Compound; Symmetry; System; experiment; Method; Smallest direct energy gap from single-shot GW with r²SCAN orbitals and eigenvalues [eV]; Minimum direct gap minus fundamental gap from G0W0 on top of r2SCAN [eV]
orthorhombic AlP; Pbca; start: r²SCAN; AlP (F-43m): smallest direct gap 3.6 eV (298 K); G0W0@r²SCAN; 3.43; 0.23